First-principles data

| Compound | Symmetry | Case | Method | Volume [Å³/atom] |
|---|---|---|---|---|
| Hf₃NbZn₁₂ | P4/mmm | - | r²SCAN | 16 |
| Ti₂TaCu₆ | P6/mmm | - | PET-MAD-S 1.6 (machine-learned potential) | 13 |
| NaAg₄Br₅ | I4/mmm | ε_biax = -1.6% in the (001) plane | GGA-PBEsol | 23 |
| TaNb₂Si₂ | P4/mbm | - | r²SCAN | 16 |